Computed values

r2SCAN+rVV10 gives K2Na2ZnAs2 (R-3m) a volume of the unit cell (hexagonal axes) of 657.7 Å³ and a number of atoms in the cell of 21.